Calculated properties

1. RbNbBr6 (R-3, No. 148): r²SCAN+rVV10 magnetic moment per formula unit 0.00 μB
2. PdS2Cl6 (P-1, No. 2): rev-vdW-DF2 total magnetic moment per formula unit 0.00 μB
3. CoPd3Ni8 (C2/m, No. 12): GGA-PBEsol (remark: another spin order may be lower) total magnetic moment 7.85 μB/formula unit
4. BiPd2O4 (I41/a, No. 88): r²SCAN+rVV10 magnetic moment 0.00 μB/formula unit